First-principles data

[r2SCAN] Zn₂BeN₂ in #194: cell volume = 99.80 Å³, number of formula units Z = 2
[PET-OMat-S (machine-learned potential)] BaCo₂O₆ in #162: cell volume V (9 atoms) = 121.9 Å³